{"compound": "Pt2AgZn2", "space_group": "P4/mbm", "method": "r2SCAN+SOC", "density of states within about 0.2 eV of the Fermi level [states/eV per atom]": 0.258}
{"compound": "InTi₂Te₄", "space_group": "P2/m, monoclinic", "method": "GGA-PBEsol", "remark": "doubtful", "density of states within about 0.2 eV of the Fermi level [states/eV per atom]": 0.654}
{"compound": "CoV", "space_group": "Pm-3m, cubic", "method": "LDA", "density of states within about 0.2 eV of the Fermi level [states/eV per atom]": 1.476, "mean Fermi velocity [10⁵ m/s]": 2.449, "spin polarisation near the Fermi level [%]": 28.85, "largest spin moment on one atom [μB]": 1.054, "magnetocrystalline anisotropy (positive for an easy axis) [meV/atom]": 0.000, "magnetocrystalline anisotropy per volume (positive for an easy axis) [MJ/m³]": 0.000}
{"compound": "TiZr₅Si₄", "space_group": "P4/m, tetragonal", "method": "r2SCAN+SOC", "density of states within about 0.2 eV of the Fermi level [states/eV per atom]": 0.792}
{"compound": "ZnP2", "space_group": "R3m", "method": "MS2", "density of states within about 0.2 eV of the Fermi level [states/eV per atom]": 0.307, "mean Fermi velocity [10⁵ m/s]": 9.715}
{"compound": "NbS2", "space_group": "R-3m", "system": "+1.2% biaxial strain in the (0001) plane", "method": "rVV10", "density of states within about 0.2 eV of the Fermi level [states/eV per atom]": 0.703, "mean Fermi velocity [10⁵ m/s]": 3.885, "energy relative to the unstrained cell [meV/atom]": 3.076, "mean in-plane stress, positive in tension [GPa]": 1.933}
{"compound": "C15 Co₂Zr", "space_group": "Fd-3m, cubic", "method": "r2SCAN-L", "density of states within about 0.2 eV of the Fermi level [states/eV per atom]": 1.282}
{"compound": "Pt₃Ta", "space_group": "Pm-3m, cubic", "system": "biaxially strained by +1% in the (110) plane", "method": "TM", "density of states within about 0.2 eV of the Fermi level [states/eV per atom]": 1.259, "mean Fermi velocity [10⁵ m/s]": 2.509, "energy relative to the unstrained cell [meV/atom]": 3.589, "mean in-plane stress, positive in tension [GPa]": 3.850}
{"compound": "(10-10)-oriented AgScGe surface", "space_group": "P-62m, hexagonal", "system": "19.7 Å slab", "method": "r²SCAN", "density of states within about 0.2 eV of the Fermi level [states/eV per atom]": 0.317}
{"compound": "PtVSi", "space_group": "P6₃/mmc, hexagonal", "method": "TM", "density of states within about 0.2 eV of the Fermi level [states/eV per atom]": 1.043, "spin polarisation near the Fermi level [%]": 41.47, "largest spin moment on one atom [μB]": 0.784}
{"compound": "CrTa₂HfC₃", "space_group": "R3m, rhombohedral", "system": "at the lattice parameters of HfTa₂NbC₃", "method": "GGA-PBEsol", "density of states within about 0.2 eV of the Fermi level [states/eV per atom]": 0.658, "spin polarisation near the Fermi level [%]": -6.35, "largest spin moment on one atom [μB]": 1.665}
{"compound": "CuRhZrSc", "space_group": "F-43m, cubic", "system": "P = 3 GPa", "method": "HSE06", "density of states within about 0.2 eV of the Fermi level [states/eV per atom]": 0.567, "mean Fermi velocity [10⁵ m/s]": 4.874}